Calculated properties

monoclinic Cd5(SH)2S3BrCl (space group Cm, #8) by HSE06+D3 -> unit cell volume (Z = 2) 656.6 Å³, volume per atom 23.45 Å³